Simulation summary

compound	space group	theory	result
Tl4Ce3NpS8	R-3m	r2SCAN+rVV10	electron density of states mass 11 m_e; effective density of conduction states at 300 K 8.7e+20 per cm³; distance to the next conduction band of its spin 0.00 eV; distance to the conduction bottom of the other spin 0.23 eV; hole density of states mass 20 m_e; effective density of valence states at 300 K 2.3e+21 per cm³
monoclinic Bi<sub>3</sub>SbSe<sub>3</sub>	P2<sub>1</sub>/m	r2SCAN+rVV10	electron density of states mass 1.2 m_e; effective density of conduction states at 300 K 3.3e+19 per cm³; distance to the next conduction band 0.00 eV; hole mass 0.21 m_e; hole density of states mass 0.30 m_e; effective density of valence states at 300 K 4e+18 per cm³
monoclinic C<sub>7</sub>H<sub>2</sub>Cl<sub>3</sub>N	P2<sub>1</sub>/c	r2SCAN+rVV10	electron density of states mass 7.1 m_e; effective density of conduction states at 300 K 4.8e+20 per cm³; distance to the next conduction band 0.00 eV; hole mass 3.1 m_e; hole density of states mass 6.1 m_e; effective density of valence states at 300 K 3.7e+20 per cm³
Ba2FeS3	Pnma	r2SCAN+rVV10	electron density of states mass 13 m_e; effective density of conduction states at 300 K 1.1e+21 per cm³; distance to the next conduction band of its spin 0.00 eV; hole mass 4.4 m_e; hole density of states mass 3.6 m_e; effective density of valence states at 300 K 1.7e+20 per cm³
monoclinic H<sub>7</sub>N<sub>2</sub>O<sub>5</sub>PV	P2<sub>1</sub>	r2SCAN+U+rVV10	electron density of states mass 14 m_e; effective density of conduction states at 300 K 1.3e+21 per cm³; distance to the next conduction band of its spin 0.00 eV; distance to the conduction bottom of the other spin 0.72 eV; hole mass 29 m_e; hole density of states mass 14 m_e
Sr3YFeO6	R-3c	r2SCAN+U	electron density of states mass 20 m_e; effective density of conduction states at 300 K 2.2e+21 per cm³; distance to the next conduction band of its spin 0.22 eV; hole mass 25 m_e; hole density of states mass 17 m_e; effective density of valence states at 300 K 1.7e+21 per cm³
orthorhombic BeRbScSe<sub>3</sub>	Cmcm	r2SCAN+rVV10	electron density of states mass 1.2 m_e; effective density of conduction states at 300 K 3.4e+19 per cm³; distance to the next conduction band 0.15 eV; hole mass 0.53 m_e; hole density of states mass 1.0 m_e; effective density of valence states at 300 K 2.6e+19 per cm³
tetragonal AsCu<sub>2</sub>NaS<sub>4</sub>	I-42m	DFT (r2SCAN)	electron density of states mass 0.51 m_e; effective density of conduction states at 300 K 9.2e+18 per cm³; distance to the next conduction band 1.29 eV; hole mass 0.92 m_e; hole density of states mass 1.5 m_e; effective density of valence states at 300 K 4.6e+19 per cm³
monoclinic Cl<sub>6</sub>Cs<sub>5</sub>Na	C2/m	r2SCAN+rVV10	electron density of states mass 0.44 m_e; effective density of conduction states at 300 K 7.4e+18 per cm³; distance to the next conduction band 1.03 eV; hole mass 6.1 m_e; hole density of states mass 17 m_e; effective density of valence states at 300 K 1.7e+21 per cm³
triclinic C<sub>28</sub>H<sub>26</sub>Mn<sub>2</sub>N<sub>4</sub>O<sub>10</sub>	P-1	r2SCAN+rVV10	electron density of states mass 3.1 m_e; effective density of conduction states at 300 K 1.4e+20 per cm³; distance to the next conduction band of its spin 0.16 eV; distance to the conduction bottom of the other spin 0.13 eV; hole mass 37 m_e; hole density of states mass 8.5 m_e
orthorhombic EuO<sub>4</sub>PRb	Pnma	DFT (r2SCAN)	electron density of states mass 0.29 m_e; effective density of conduction states at 300 K 4e+18 per cm³; distance to the next conduction band of its spin 0.85 eV; distance to the conduction bottom of the other spin 0.39 eV; hole density of states mass 47 m_e; effective density of valence states at 300 K 8.2e+21 per cm³
Li2HfBr6	P-31c	r2SCAN+rVV10	electron density of states mass 7.7 m_e; effective density of conduction states at 300 K 5.3e+20 per cm³; distance to the next conduction band 0.00 eV; hole mass 1.3 m_e; hole density of states mass 2.4 m_e; effective density of valence states at 300 K 9.2e+19 per cm³
Na2Pb3PuSe6	C2/m	r2SCAN+rVV10	electron density of states mass 7.0 m_e; effective density of conduction states at 300 K 4.6e+20 per cm³; distance to the next conduction band of its spin 0.11 eV; hole mass 0.81 m_e; hole density of states mass 1.4 m_e; effective density of valence states at 300 K 4e+19 per cm³
monoclinic Ac<sub>2</sub>P<sub>6</sub>Sr<sub>3</sub>U	C2/m	r2SCAN+rVV10	electron density of states mass 12 m_e; effective density of conduction states at 300 K 1e+21 per cm³; distance to the next conduction band 0.11 eV; hole mass 1.5 m_e; hole density of states mass 3.7 m_e; effective density of valence states at 300 K 1.8e+20 per cm³
hexagonal ordered Ba<sub>0.5</sub>Sr<sub>0.5</sub>As	P-62m	r2SCAN+rVV10	electron density of states mass 0.39 m_e; effective density of conduction states at 300 K 6.1e+18 per cm³; distance to the next conduction band 0.51 eV; hole mass 0.88 m_e; hole density of states mass 1.4 m_e; effective density of valence states at 300 K 4.2e+19 per cm³
monoclinic AlC<sub>4</sub>N<sub>2</sub>H<sub>4</sub>Br<sub>3</sub>	C2/c	r2SCAN+rVV10	electron density of states mass 7.2 m_e; effective density of conduction states at 300 K 4.9e+20 per cm³; distance to the next conduction band 0.05 eV; hole mass 5.2 m_e; hole density of states mass 7.9 m_e; effective density of valence states at 300 K 5.5e+20 per cm³
rhombohedral Cu<sub>4</sub>Hf<sub>7</sub>S<sub>16</sub>	R3m	DFT (r2SCAN)	electron density of states mass 0.38 m_e; effective density of conduction states at 300 K 6e+18 per cm³; distance to the next conduction band 0.33 eV; hole mass 1.2 m_e; hole density of states mass 3.2 m_e; effective density of valence states at 300 K 1.4e+20 per cm³
orthorhombic B<sub>3</sub>Br<sub>3</sub>H<sub>3</sub>N<sub>3</sub>	Pnma	r2SCAN+rVV10	electron density of states mass 2.6 m_e; effective density of conduction states at 300 K 1e+20 per cm³; distance to the next conduction band 0.00 eV; hole mass 3.3 m_e; hole density of states mass 6.7 m_e; effective density of valence states at 300 K 4.3e+20 per cm³
tetragonal Mo<sub>2</sub>O<sub>8</sub>PaZn	I-4	r2SCAN+U	electron density of states mass 7.0 m_e; effective density of conduction states at 300 K 4.7e+20 per cm³; distance to the next conduction band of its spin 0.96 eV; distance to the conduction bottom of the other spin 0.63 eV; hole mass 1.4 m_e; hole density of states mass 1.0 m_e
rhombohedral CeKTe<sub>2</sub>	R-3m	r2SCAN+rVV10	electron density of states mass 21 m_e; effective density of conduction states at 300 K 2.5e+21 per cm³; distance to the next conduction band of its spin 0.00 eV; hole density of states mass 28 m_e; effective density of valence states at 300 K 3.7e+21 per cm³; distance to the next valence band of its spin 0.81 eV
Ba3(BO3)2	C2/m	DFT (r2SCAN)	electron density of states mass 0.68 m_e; effective density of conduction states at 300 K 1.4e+19 per cm³; distance to the next conduction band 1.41 eV; hole mass 2.5 m_e; hole density of states mass 3.1 m_e; effective density of valence states at 300 K 1.3e+20 per cm³
monoclinic As<sub>3</sub>BaCs	C2/m	r2SCAN+rVV10	electron density of states mass 2.6 m_e; effective density of conduction states at 300 K 1e+20 per cm³; distance to the next conduction band 0.34 eV; hole mass 3.3 m_e; hole density of states mass 4.9 m_e; effective density of valence states at 300 K 2.8e+20 per cm³
triclinic N<sub>2</sub>OZr<sub>2</sub>	P1	DFT (r2SCAN)	electron density of states mass 0.71 m_e; effective density of conduction states at 300 K 1.5e+19 per cm³; distance to the next conduction band 0.58 eV; hole mass 2.3 m_e; hole density of states mass 4.2 m_e; effective density of valence states at 300 K 2.2e+20 per cm³
tetragonal GaMoO<sub>6</sub>Pa	P4<sub>2</sub>nm	DFT (r2SCAN)	electron density of states mass 18 m_e; effective density of conduction states at 300 K 1.9e+21 per cm³; distance to the next conduction band 0.00 eV; hole mass 2.7 m_e; hole density of states mass 2.6 m_e; effective density of valence states at 300 K 1e+20 per cm³
monoclinic Se<sub>6</sub>Tl<sub>3</sub>U<sub>2</sub>Y	C2/m	r2SCAN+rVV10	electron density of states mass 2.8 m_e; effective density of conduction states at 300 K 1.2e+20 per cm³; distance to the next conduction band of its spin 0.00 eV; hole mass 15 m_e; hole density of states mass 9.0 m_e; effective density of valence states at 300 K 6.7e+20 per cm³
CeCdPN	R-3m	DFT (r2SCAN)	electron density of states mass 3.4 m_e; effective density of conduction states at 300 K 1.6e+20 per cm³; distance to the next conduction band 0.17 eV; hole mass 1.1 m_e; hole density of states mass 2.2 m_e; effective density of valence states at 300 K 8.2e+19 per cm³
monoclinic O<sub>6</sub>PbSe<sub>2</sub>	P2<sub>1</sub>/c	DFT (r2SCAN)	electron density of states mass 1.3 m_e; effective density of conduction states at 300 K 3.6e+19 per cm³; distance to the next conduction band 1.23 eV; hole mass 2.8 m_e; hole density of states mass 3.1 m_e; effective density of valence states at 300 K 1.4e+20 per cm³
monoclinic AgO<sub>6</sub>PtTe	C2/c	DFT (r2SCAN)	electron density of states mass 2.0 m_e; effective density of conduction states at 300 K 7.1e+19 per cm³; distance to the next conduction band of its spin 2.31 eV; hole mass 2.0 m_e; hole density of states mass 4.2 m_e; effective density of valence states at 300 K 2.1e+20 per cm³
monoclinic F<sub>12</sub>Rb<sub>2</sub>SrV<sub>3</sub>	C2/m	r2SCAN+U	electron density of states mass 7.0 m_e; effective density of conduction states at 300 K 4.6e+20 per cm³; distance to the next conduction band of its spin 0.00 eV; distance to the conduction bottom of the other spin 1.79 eV; hole mass 7.6 m_e; hole density of states mass 5.8 m_e
triclinic C<sub>16</sub>H<sub>20</sub>CoN<sub>14</sub>S<sub>2</sub>	P-1	r2SCAN+rVV10	electron density of states mass 11 m_e; effective density of conduction states at 300 K 9.3e+20 per cm³; distance to the next conduction band of its spin 1.59 eV; distance to the conduction bottom of the other spin 1.61 eV; hole density of states mass 13 m_e; effective density of valence states at 300 K 1.2e+21 per cm³
tetragonal CuF<sub>6</sub>Rb<sub>2</sub>Sr	I4/mmm	DFT (r2SCAN)	electron density of states mass 32 m_e; effective density of conduction states at 300 K 4.6e+21 per cm³; distance to the next conduction band of its spin 2.92 eV; hole density of states mass 29 m_e; effective density of valence states at 300 K 4e+21 per cm³; distance to the next valence band of its spin 0.72 eV
hexagonal Ag<sub>2</sub>Nb<sub>2</sub>O<sub>21</sub>P<sub>6</sub>	P6<sub>3</sub>/m	DFT (r2SCAN)	electron density of states mass 2.1 m_e; effective density of conduction states at 300 K 7.5e+19 per cm³; distance to the next conduction band 0.00 eV; hole density of states mass 33 m_e; effective density of valence states at 300 K 4.8e+21 per cm³; distance to the next valence band 0.00 eV